At the GGA-PBEsol level, FeGe3 (P-1) shows a conventional cell volume of 122.6 Å³ and a number of atoms in the cell of 8. According to HSE, YPd2Ge2 (I4/mmm) has a unit cell volume (10 atoms) of 181.9 Å³ and a volume per atom of 18.19 Å³.